terbium tantalate (No. 13), at a temperature of 600 K | DFT-r2SCAN | κ<sub>L</sub> along a in a single 100 nm grain 3.3 W/m·K | lattice thermal conductivity along the b axis within a single 100 nm grain 2.4 W/m·K | intragranular κ<sub>lat</sub> along the c axis (grain size 100 nm) 3.3 W/m·K
Sr<sub>2</sub>Ag(PO<sub>4</sub>)<sub>2</sub> (No. 12), at a temperature of 600 K | DFT-r2SCAN | κ<sub>L</sub> along a in a single 100 nm grain 1.2 W/m·K | lattice thermal conductivity along the b axis within a single 100 nm grain 1.3 W/m·K | intragranular κ<sub>lat</sub> along the c axis (grain size 100 nm) 0.99 W/m·K
α-tin selenide, at a temperature of 300 K | r2SCAN+rVV10 | κ<sub>L</sub> along a in a single 100 nm grain 0.72 W/m·K | lattice thermal conductivity along the b axis within a single 100 nm grain 2.4 W/m·K | intragranular κ<sub>lat</sub> along the c axis (grain size 100 nm) 1.1 W/m·K
CrTeS<sub>4</sub> (No. 10), at a temperature of 300 K | r2SCAN+rVV10 | κ<sub>L</sub> along a in a single 100 nm grain 7.8 W/m·K | lattice thermal conductivity along the b axis within a single 100 nm grain 12 W/m·K | intragranular κ<sub>lat</sub> along the c axis (grain size 100 nm) 0.95 W/m·K